Computed values

Calculations on orthorhombic Al3Ni4Sc2 (#64) with r2SCAN yield a states at the Fermi level per eV per atom of its element (Sc 3d) of 0.69, a states at the Fermi level per eV per atom of its element (Ni 3d) of 0.41 and a states at the Fermi level per eV per atom of its element (Al 3p) of 0.40. With r2SCAN+rVV10, we obtain for orthorhombic Ce2KS6 (#71) a states at the Fermi level per eV per atom of its element (Ce 5d) of 0.042, a states at the Fermi level per eV per atom of its element (Ce 4f) of 2.24 and a states at the Fermi level per eV per atom of its element (S 3p) of 0.013. With r2SCAN, we obtain for tetragonal AuPt2Rh (#123) a states at the Fermi level per eV per atom of its element (Rh 4d) of 1.25, a states at the Fermi level per eV per atom of its element (Pt 5d) of 0.68 and a states at the Fermi level per eV per atom of its element (Au 5d) of 0.17. With r2SCAN, we obtain for Zr5Ru4Pd (P4/mmm) a states at the Fermi level per eV per atom of its element (Zr 4d) of 0.55, a states at the Fermi level per eV per atom of its element (Ru 4d) of 0.30 and a states at the Fermi level per eV per atom of its element (Pd 4d) of 0.40. With r2SCAN+rVV10, we obtain for La6Bi3As2Te (C2/m) a states at the Fermi level per eV per atom of its element (La 5d) of 0.36, a states at the Fermi level per eV per atom of its element (La 4f) of 0.047, a states at the Fermi level per eV per atom of its element (Bi 6s) of 0.001, a states at the Fermi level per eV per atom of its element (Bi 6p) of 0.072, a states at the Fermi level per eV per atom of its element (As 4s) of 0.001 and a states at the Fermi level per eV per atom of its element (As 4p) of 0.047. Calculations on cubic Ag4CaLa (#216) with r2SCAN yield a states at the Fermi level per eV per atom of its element (Ca 3d) of 0.45, a states at the Fermi level per eV per atom of its element (La 5d) of 1.33, a states at the Fermi level per eV per atom of its element (La 4f) of 0.17 and a states at the Fermi level per eV per atom of its element (Ag 4d) of 0.059. Calculations on orthorhombic Ca2Ga4Ir5 (#69) with r2SCAN yield a states at the Fermi level per eV per atom of its element (Ca 3d) of 0.21, a states at the Fermi level per eV per atom of its element (Ir 5d) of 0.84, a states at the Fermi level per eV per atom of its element (Ga 4s) of 0.052 and a states at the Fermi level per eV per atom of its element (Ga 4p) of 0.44. Calculations on cubic Ga2Mg3Ni6 (#229) with r2SCAN yield a states at the Fermi level per eV per atom of its element (Ni 3d) of 0.56, a states at the Fermi level per eV per atom of its element (Ga 4s) of 0.061 and a states at the Fermi level per eV per atom of its element (Ga 4p) of 0.28.